Simulation summary

r²SCAN+rVV10 gives YCI (C2/m) a barrier to sliding of 0.98 meV/Å² and a barrier to sliding, at the harder gap if there are two of 0.98 meV/Å².
r²SCAN+U predicts that Mg2TaVO6 (P21/m) has a mean Bader basin volume (Mg) of 5.0 Å³, a mean Bader basin volume (Ta) of 8.8 Å³, a mean Bader basin volume (V) of 7.8 Å³ and a mean Bader basin volume (O) of 12.8 Å³.